* orthorhombic Pb3TiO4 (Pnma, orthorhombic): r²SCAN+U+rVV10 volume of the conventional unit cell 1093 Å³, number of formula units Z 8
* HgSnF6 (R-3): r²SCAN conventional cell volume (hexagonal axes) 365.3 Å³, number of formula units Z 3, volume per atom 15.22 Å³
* tetragonal Al4AsS3 (I4/mmm, tetragonal): r²SCAN conventional cell volume 277.0 Å³, number of formula units Z 2
* RuCoPtSi6 (Imm2): GGA-PBEsol volume of the unit cell (Z = 2) 260.6 Å³
* rhombohedral TiWGe (R3m, rhombohedral): PW91 unit cell volume (hexagonal axes, Z = 3) 146.2 Å³
* trigonal Sc4AlBN6 (P3m1, trigonal): GGA-PBEsol unit cell volume 147.2 Å³, number of atoms in the cell 12
* TlCdInI5Br (P1): optB88-vdW cell volume 362.4 Å³, number of atoms in the cell 9
* Ti2FeCoSi (Imm2): r²SCAN cell volume (10 atoms) 135.5 Å³
* cubic Ba3CdTi4O12 (Im-3m, cubic): HSE cell volume 489.6 Å³, number of atoms in the cell 40
* rhombohedral AlZn3 (R-3m, rhombohedral): HSE (remark: doubtful: it relaxed to a cell whose proportions differ from the given one's by over 8%) cell volume V (hexagonal axes, Z = 3) 188.9 Å³
* LiFeF4 (Cmmm): r²SCANh unit-cell volume (12 atoms) 128.4 Å³, volume per atom 10.70 Å³
* Sn2CGe (P3m1): SCAN unit cell volume 176.5 Å³, number of formula units Z 2, volume per atom 22.06 Å³
* trigonal ZrTa2Rh9 (P-3m1, trigonal): r²SCAN+SOC conventional cell volume (Z = 1) 175.9 Å³
* cubic ordered NaBr0.25Cl0.75 (Pm-3m, cubic): PET-OMAD-S (machine-learned potential) cell volume 185.2 Å³, number of atoms in the cell 8
* Li3BrICl (Cc): r²SCAN cell volume 618.4 Å³, number of formula units Z 4, volume per atom 25.77 Å³
* orthorhombic ScInS3 (Fddd, orthorhombic): r²SCAN unit-cell volume (Z = 16) 1794 Å³
* LaB3O6 (C2/c): r²SCAN unit cell volume (Z = 4) 422.4 Å³
* tetragonal NbCrN (P4/nmm, tetragonal): DFT-LDA cell volume V (6 atoms) 65.15 Å³, volume per atom 10.86 Å³
* rhombohedral Na2YAgBr6 (R3, rhombohedral): MACE-MPA-0 (machine-learned potential) unit-cell volume (hexagonal axes, Z = 3) 1011 Å³
* tetragonal TiWRu2 (P4/mmm, tetragonal): r²SCAN cell volume (4 atoms) 58.07 Å³, volume per atom 14.52 Å³
* monoclinic C9H3F2NO2S (C2/c, monoclinic): rVV10 conventional cell volume (144 atoms) 1651 Å³, volume per atom 11.47 Å³
* cubic Be4PdZn (F-43m, cubic): GGA-PBEsol unit cell volume 225.9 Å³, number of formula units Z 4, volume per atom 9.413 Å³
* NiV2Si2 (P4/mbm): r²SCAN cell volume V (Z = 2) 124.4 Å³
* NbMoSe4 (Cm): GFN1-xTB (tight binding) unit cell volume 219.9 Å³, number of formula units Z 2